Simulation summary

* orthorhombic GaBaON [No. 29]: DFT-HSE06 calculated band gap 3.0 eV
* tetragonal Al₂CS [No. 115], carbon vacancy, in the growth environment that most promotes this defect: r2SCAN with HSE06 band edges (remark: further charges may be stable) formation energy with Fermi level at valence band top (charge +4) -0.89 eV, formation energy with Fermi level at valence band top (charge +3) -0.62 eV, formation energy with Fermi level at valence band top (charge +2) -0.57 eV
* rhombohedral TaCu₃Se₃S [No. 160]: r2SCAN + SOC valence spin splitting 0.00 meV, valence spin splitting coefficient α 0.09 eV Å, conduction spin splitting 20 meV, conduction spin splitting coefficient α 0.30 eV Å
* tetragonal Zn₃MnN [No. 123]: DFT-PBEsol net magnetic moment 0.6 μB per atom